{"compound": "NbAu2 on 4H-SiC(0001)", "method": "r2SCAN", "interface energy [J/m²]": 1.66}
{"compound": "orthorhombic NiGe (101) surface", "space_group": "Pnma", "system": "Ge termination above Ge and 2 Ni", "method": "r2SCAN", "outer atoms move out from slab middle (Ge) [Å]": -0.06}
{"compound": "Au2MnAl", "space_group": "P4/mmm", "method": "r2SCAN", "interband ε2 (3 eV)": 12, "interband ε2 (5 eV)": 5.2}
{"compound": "Ba2MgP2", "space_group": "Cmc2_1", "method": "AK13", "electron effective mass [m_e]": 0.59}
{"compound": "Ti3S", "space_group": "I-4", "method": "r2SCAN", "electrons per atom (filled shells, Ti 3d)": 3.1, "band centre from the Fermi level (filled shells, Ti 3d) [eV]": -1.51, "electrons per atom (filled shells, S 3p)": 4.5, "band centre from the Fermi level (filled shells, S 3p) [eV]": -6.32}
{"compound": "Tl2PdF8", "space_group": "C2/m", "method": "r2SCAN", "sizes of spin moments (with spin-orbit coupling, Pd) [μB]": 1.33}
{"compound": "triple perovskite Sr3NiTa2O9", "method": "r2SCAN+U", "remark": "has imaginary modes", "most imaginary phonon frequency [cm-1]": -131, "highest phonon frequency [cm-1]": 886}
{"compound": "ZrTi2", "space_group": "Cmcm", "method": "r2SCAN", "volume [Å³/atom]": 19.3}
{"compound": "Mg2Hf5Zr3Zn2", "space_group": "Imm2", "method": "vdW-DF2", "density of states within about 0.4 eV of the Fermi level [states/eV per atom]": 0.925, "energy of mixing from MgZr4Zn and MgHf4Zn in the P4/mmm structure [meV/atom]": 3.825}
{"compound": "Fr4NpF10", "space_group": "I4/m", "method": "r2SCAN+U", "formation energy [eV/atom]": -3.03}
{"compound": "Zn2Sn3O8", "space_group": "C2/m", "method": "r2SCAN", "energy above hull [meV/atom]": 107, "cohesive energy [eV/atom]": 4.42, "density [g/cm³]": 6.35, "formation energy with spin-orbit coupling [eV/atom]": -1.685}
{"compound": "Ca2AuP", "space_group": "Fm-3m", "method": "r2SCAN", "bulk over shear modulus": 1.77, "longitudinal sound speed [km/s]": 4.28, "transverse sound speed [km/s]": 2.43, "mean sound speed [km/s]": 2.70, "Debye temperature [K]": 285, "minimum lattice thermal conductivity [W/(m K)]": 0.64}
{"compound": "La2Ir3Pd2B4", "space_group": "Fmmm", "method": "r2SCAN", "states at the Fermi level [per eV per atom]": 0.40}
{"compound": "YNbSi", "space_group": "I4/mmm", "method": "r2SCAN", "wavelength (dip in reflectance) [nm]": 650, "reflectance (dip in reflectance) [%]": 48}
{"compound": "Ba2B4Se13", "space_group": "P21/c", "method": "r2SCAN shifted to the HSE06 gap", "refractive index at long wavelengths": 2.46, "electronic permittivity": 6.06, "refractive index at 589 nm": 2.67, "birefringence at long wavelengths": 0.347, "birefringence at 589 nm": 0.501, "onset of direct absorption at 1 per μm [eV]": 2.48}
{"compound": "Ba5Bi2OSe", "space_group": "P4/mmm", "method": "AK13", "electron effective mass [m_e]": 0.53}